DFT results

tetragonal BaPtGe3 (I4mm, No. 107) by PBEsol+SOC -> phonon energy at 50% accumulation of the 77 K electrical resistivity 12 meV